{"compound": "Ti3Ru2In3", "space_group": "P-62m", "method": "DFT-PBEsol", "remark": "without LO-TO splitting", "highest zone-center phonon [cm-1]": 237}